Computed values

1. HgCuH2O2 in P-4m2, tetragonal: PBE unit cell volume (6 atoms) 69.61 Å³
2. ScMg5 in Cmmm, orthorhombic: r²SCAN unit cell volume (12 atoms) 272.5 Å³
3. SnCdO2 in Imma, orthorhombic: LDA unit cell volume 259.3 Å³, number of atoms in the cell 16, volume per atom 16.20 Å³
4. Na2MgSnSSe3 in Cm, monoclinic: MS0 unit cell volume (Z = 2) 460.8 Å³
5. Li3Ga in Fm-3m, cubic: LDA unit cell volume (16 atoms) 238.3 Å³, volume per atom 14.89 Å³
6. InGa2As3 in P63mc, hexagonal: GFN1-xTB (tight binding) unit cell volume 294.1 Å³, number of formula units Z 2
7. GeAs2Te4 in R-3m, rhombohedral: PBE unit cell volume (hexagonal axes) 610.3 Å³, number of formula units Z 3
8. In4Sn3Pb in C222: HSE06 unit cell volume (16 atoms) 440.9 Å³, volume per atom 27.56 Å³
9. Ti4NbMo3Fe4 in P2/m, monoclinic: PET-MAD-S 1.6 (machine-learned potential) unit cell volume 174.2 Å³, number of atoms in the cell 12
10. WVS3Se in P3m1: PBE+D3(BJ) unit cell volume (6 atoms) 105.8 Å³
11. Ga4AlAsP2Sb2 in Cm, monoclinic: PET-OMAD-S+D3(BJ) (machine-learned potential) unit cell volume 458.7 Å³, number of formula units Z 2, volume per atom 22.94 Å³
12. Cs2CdTiO4 in I-4, tetragonal: PBEsol unit cell volume 316.9 Å³, number of formula units Z 2
13. OsSeS in Pca21, orthorhombic: HSEsol unit cell volume (Z = 4) 188.8 Å³
14. NiCu2Sn in P4/mmm, tetragonal: r²SCAN-L unit cell volume 54.85 Å³, number of atoms in the cell 4
15. CaNi2InZn2 in P-3m1, trigonal: LDA unit cell volume 98.26 Å³, number of formula units Z 1, volume per atom 16.38 Å³
16. alpha-SnSe: r²SCAN+rVV10 unit cell volume 217.4 Å³, number of atoms in the cell 8
17. zincblende BP: PBEsol unit cell volume (8 atoms) 92.41 Å³
18. K2CuInCl6 in Fm-3m, cubic: r²SCAN+rVV10 unit cell volume 989.6 Å³, number of atoms in the cell 40
19. LiN3 in C2/m: optB86b-vdW unit cell volume 85.74 Å³, number of atoms in the cell 8, volume per atom 10.72 Å³
20. SrCaNI in R3m, rhombohedral: BLYP+D3(BJ) unit cell volume (hexagonal axes) 287.9 Å³, number of formula units Z 3, volume per atom 23.99 Å³
21. WMoCr2C2 in Pm: PBEsol unit cell volume 65.74 Å³, number of formula units Z 1
22. NaInTe2 in I4/mcm, tetragonal: HSE06 unit cell volume (16 atoms) 503.4 Å³
23. CaBiTe2Br in C2/m: PBEsol unit cell volume 700.4 Å³, number of atoms in the cell 20, volume per atom 35.02 Å³
24. CoMn in R-3m: HSE06 unit cell volume (hexagonal axes, 12 atoms) 119.9 Å³, volume per atom 9.993 Å³
25. Ti3CuAl2 in P4/mmm, tetragonal: r²SCAN+SOC unit cell volume 92.12 Å³, number of formula units Z 1, volume per atom 15.35 Å³
26. Zr2O in P-3m1, trigonal: PBEsol unit cell volume 47.16 Å³, number of atoms in the cell 3, volume per atom 15.72 Å³
27. Ca8Pd in Fm-3m, cubic: mBEEF unit cell volume (Z = 4) 1494 Å³
28. MgInGaTe4 in I-4, tetragonal: PBEsol unit cell volume 457.4 Å³, number of formula units Z 2
29. GaAl2P3 in P3m1, trigonal: r²SCAN unit cell volume (6 atoms) 122.5 Å³
30. CoO in R3m: PBEsol unit cell volume (hexagonal axes) 63.38 Å³, number of atoms in the cell 6, volume per atom 10.56 Å³
31. ScGaCO in R3m, rhombohedral: HSE06+D3 unit cell volume (hexagonal axes, 12 atoms) 139.8 Å³, volume per atom 11.65 Å³
32. LiAlB14 in Imma: r²SCAN unit cell volume 489.6 Å³, number of formula units Z 4, volume per atom 7.650 Å³